With r2SCAN+rVV10 and r2SCAN, we obtain for magnesium telluride [R3m] an average LO phonon energy of 36 meV.
With r²SCAN, we obtain for CuAlGeS4 [I-4] an average LO phonon energy of 45 meV.